Calculated properties

According to r²SCAN+rVV10 with HSE06 band edges, the cubic RbCl(110)/tetragonal AgInS2(110) interface has a valence offset (film less substrate) of -2.66 eV and a conduction offset (film less substrate) of 2.18 eV.
At the r²SCAN+rVV10 with HSE06 band edges level, Fm-3m HgF2(111) on P63/mmc WSe2(0001) shows a valence offset (film less substrate) of -2.41 eV and a conduction offset (film less substrate) of -1.34 eV.
At the r²SCAN+rVV10 with HSE06 band edges level, the cubic BaF2(111)/cubic BaO(100) interface shows a valence offset (film less substrate) of -4.27 eV and a conduction offset (film less substrate) of 1.34 eV.
At the r²SCAN+rVV10 with HSE06 band edges level, the orthorhombic SrHfO3(101)/cubic Ge(100) interface, lattice match 3 shows a valence offset (film less substrate) of -3.99 eV and a conduction offset (film less substrate) of 1.09 eV. Experiment gives the interface of SrHfO3 with Ge a valence band offset of 3.27 eV (Ge's edge is the higher).
According to r²SCAN+rVV10 with HSE06 band edges, the orthorhombic MgTi2O5(110)/perovskite YScO3(110) interface has a valence offset (film less substrate) of -0.56 eV and a conduction offset (film less substrate) of -2.41 eV.
At the r²SCAN+rVV10 with HSE06 band edges level, R-3m BaNiF6(11-20) on Imm2 SrSi6N8(100) shows a valence offset (film less substrate) of -2.08 eV and a conduction offset (film less substrate) of -2.54 eV.
At the r²SCAN+rVV10 level, the tetragonal CuGaTe2(110)/tetragonal ZnSnAs2(110) interface (remark: not checked against measurements) shows a valence offset (film less substrate) of 0.30 eV and a conduction offset (film less substrate) of 0.63 eV.
According to r²SCAN+rVV10 with HSE06 band edges, the rhombohedral KLaTe2(01-12)/hexagonal MoTe2(0001) interface, lattice match 2 has a valence offset (film less substrate) of -0.848 eV and a conduction offset (film less substrate) of -0.0976 eV.
According to r²SCAN+rVV10 with HSE06 band edges, the cubic PbSe(111)/hexagonal MgTe(10-10) interface has a valence offset (film less substrate) of 1.04 eV and a conduction offset (film less substrate) of -1.76 eV.